## Ca2O8Sn3 in C2/m
PET-OMAD-S (machine-learned potential) results
unit cell volume: 359.4 Å³
number of formula units Z: 2

## MgIn2O4 in Cmce
DFT-PBEsol results
unit cell volume (Z = 4): 343.4 Å³
volume per atom: 12.27 Å³

## Ag5Sn in C2
DFT-PBEsol results
unit cell volume (Z = 2): 211.1 Å³
volume per atom: 17.59 Å³

## Ac2CoSi in P6_3/mmc
r²SCAN+rVV10 results
unit cell volume (8 atoms): 234.6 Å³

## As3Ga5In2P4 in Cm
DFT-HSE06 results
unit cell volume (Z = 2): 640.4 Å³

## Ba6TiO8 in Fm-3m
rigid-ion Morse (force field) results
unit cell volume: 1231 Å³
number of formula units Z: 4

## AlGaInP3 in C222_1
GFN1-xTB (tight binding) results
unit cell volume: 555.4 Å³
number of formula units Z: 4

## Se6Sn3Te in P2_1/m
r²SCAN+rVV10 results
unit cell volume (Z = 2): 564.8 Å³